Computed values

monoclinic TiTa5C6 [C2/m] / r²SCAN / DOS near EF (about ±0.4 eV): 0.302 states/eV per atom